First-principles data

| Crystal | System | Method | Remark | Result |
|---|---|---|---|---|
| amorphous Si4O5N2 | Ti on Si's site, mean over sites | HSE | this method missed its lab check in oxides; a learned potential made the glass; HSE06 spreads holes too much in silica; only 3 of 6 sites gave a value; often inside a band | vertical charge transition level above the VBM, charge -1 to -2 6.45 eV; vertical trap depth below the conduction band edge for q = -1 → -2 -1.17 eV |
| amorphous Al₂O₃ | substitutional gold impurity at the aluminum site, mean of the individual site values | HSE | this method missed its lab check; a learned potential made the glass; only 3 of 6 sites gave a value | vertical charge transition level above the VBM, charge +1 to 0 2.33 eV; vertical trap depth below the conduction band edge for q = +1 → 0 3.14 eV |
| amorphous TiO₂ | substitutional lead impurity at the titanium site, mean of the individual site values | HSE | this method missed its lab check; a learned potential made the glass | vertical charge transition level above the VBM, charge -1 to -2 3.06 eV; vertical trap depth below the conduction band edge for q = -1 → -2 1.18 eV; vertical charge transition level above the VBM, charge -2 to -1 0.65 eV; vertical trap depth below the conduction band edge for q = -2 → -1 3.59 eV |
| amorphous WO3 | Re on W's site, mean over sites | HSE | this method missed its lab check; a learned potential made the glass | vertical charge transition level above the VBM, charge 0 to +1 1.27 eV; vertical trap depth below the conduction band edge for q = 0 → +1 2.49 eV; vertical charge transition level above the VBM, charge -1 to 0 2.48 eV; vertical trap depth below the conduction band edge for q = -1 → 0 1.28 eV |
| amorphous Al₃NO₃ | chlorine interstitial defect, mean of the individual site values | HSE | this method missed its lab check in oxides; a learned potential made the glass | vertical charge transition level above the VBM, charge 0 to -1 3.36 eV; vertical trap depth below the conduction band edge for q = 0 → -1 1.34 eV |
| amorphous GeO2 | Bi on Ge's site, mean over sites | HSE | this method missed its lab check; a learned potential made the glass | vertical charge transition level above the VBM, charge -1 to 0 1.48 eV; vertical trap depth below the conduction band edge for q = -1 → 0 3.75 eV |
| amorphous Si3N4 | I on N's site, mean over sites | HSE | this method missed its lab check in oxides; a learned potential made the glass; only 1 of 6 sites gave a value | vertical charge transition level above the VBM, charge 0 to -1 4.08 eV; vertical trap depth below the conduction band edge for q = 0 → -1 0.06 eV |
| amorphous ZrO₂ | copper interstitial defect, mean of the individual site values | HSE | this method missed its lab check; a learned potential made the glass; only 2 of 6 sites gave a value | vertical charge transition level above the VBM, charge 0 to -1 5.04 eV; vertical trap depth below the conduction band edge for q = 0 → -1 0.08 eV |
| amorphous Al₂HfO₅ | substitutional cobalt impurity at the hafnium site, mean of the individual site values | HSE | this method missed its lab check; a learned potential made the glass | vertical charge transition level above the VBM, charge 0 to -1 2.51 eV; vertical trap depth below the conduction band edge for q = 0 → -1 3.21 eV; vertical charge transition level above the VBM, charge -1 to -2 3.63 eV; vertical trap depth below the conduction band edge for q = -1 → -2 2.10 eV; vertical charge transition level above the VBM, charge -2 to -1 1.21 eV; vertical trap depth below the conduction band edge for q = -2 → -1 4.52 eV |
| amorphous La2O3 | Ir on La's site, mean over sites | HSE | this method missed its lab check; a learned potential made the glass | vertical charge transition level above the VBM, charge -2 to -1 1.90 eV; vertical trap depth below the conduction band edge for q = -2 → -1 2.91 eV |
| amorphous Si₂N₂O | nitrogen vacancy, mean of the individual site values | HSE | this method missed its lab check in oxides; a learned potential made the glass | vertical charge transition level above the VBM, charge 0 to -1 4.36 eV; vertical charge transition level above the VBM, charge -1 to 0 1.49 eV; vertical trap depth below the conduction band edge for q = -1 → 0 3.17 eV |
| amorphous TeO₂ | substitutional vanadium impurity at the tellurium site, mean of the individual site values | HSE | this method missed its lab check; a learned potential made the glass | vertical charge transition level above the VBM, charge 0 to +1 0.42 eV; vertical trap depth below the conduction band edge for q = 0 → +1 3.51 eV; vertical charge transition level above the VBM, charge 0 to -1 3.82 eV; vertical trap depth below the conduction band edge for q = 0 → -1 0.10 eV; vertical charge transition level above the VBM, charge -1 to 0 0.95 eV; vertical trap depth below the conduction band edge for q = -1 → 0 2.97 eV |
| amorphous SiO2 | P on Si's site, mean over sites | HSE | this method missed its lab check; a learned potential made the glass; HSE06 spreads holes too much in silica | vertical charge transition level above the VBM, charge 0 to +1 2.17 eV; vertical trap depth below the conduction band edge for q = 0 → +1 5.32 eV; vertical charge transition level above the VBM, charge -1 to 0 2.64 eV; vertical trap depth below the conduction band edge for q = -1 → 0 4.85 eV |
| amorphous Zr₂Al₂O₇ | substitutional phosphorus impurity at the oxygen site, mean of the individual site values | HSE | this method missed its lab check; a learned potential made the glass | vertical charge transition level above the VBM, charge 0 to +1 1.74 eV; vertical trap depth below the conduction band edge for q = 0 → +1 3.53 eV; vertical charge transition level above the VBM, charge 0 to -1 4.44 eV; vertical trap depth below the conduction band edge for q = 0 → -1 0.83 eV; vertical charge transition level above the VBM, charge -1 to 0 1.74 eV; vertical trap depth below the conduction band edge for q = -1 → 0 3.54 eV |
| amorphous HfO₂ | titanium interstitial defect, mean of the individual site values | HSE | this method missed its lab check; a learned potential made the glass; only 2 of 5 sites gave a value | vertical charge transition level above the VBM, charge +2 to +1 5.32 eV; vertical trap depth below the conduction band edge for q = +2 → +1 0.37 eV; vertical charge transition level above the VBM, charge 0 to +1 4.01 eV; vertical trap depth below the conduction band edge for q = 0 → +1 1.58 eV |
| amorphous Ga2O3 | Ga vacancy, mean over sites | HSE | this method missed its lab check; a learned potential made the glass | vertical charge transition level above the VBM, charge -2 to -3 3.64 eV; vertical trap depth below the conduction band edge for q = -2 → -3 0.11 eV |
| amorphous Nb₂O₅ | silver interstitial defect, mean of the individual site values | HSE | this method missed its lab check; a learned potential made the glass; only 3 of 6 sites gave a value; often inside a band | vertical charge transition level above the VBM, charge +2 to +3 -0.08 eV; vertical trap depth below the conduction band edge for q = +2 → +3 4.35 eV |
| amorphous In₂O₃ | holes trapped by the film itself, mean of the individual site values | HSE | this method missed its lab check; a learned potential made the glass; often inside a band | vertical charge transition level above the VBM, charge +1 to 0 2.17 eV; vertical trap depth below the conduction band edge for q = +1 → 0 -0.05 eV |